Calculated properties

## Ca4ZrTi3Ge4O20 (P-1), Ti-site Se
the study of a defect in HSE06 (with r2SCAN's lattice and size correction) results
donor ionisation energy EC − ED calculated with HSE06: 2.29 eV
deepest defect level from the nearest band edge (HSE06): 2.29 eV

## ReTe2 (P-1), Re self-interstitial
the study of a defect in HSE06 (with r2SCAN+rVV10's lattice and size correction) results
donor ionisation energy EC − ED calculated with HSE06: 0.66 eV
HSE06 acceptor ionisation energy of the defect, measured from the top of the valence band: 0.36 eV
deepest defect level from the nearest band edge (HSE06): 0.36 eV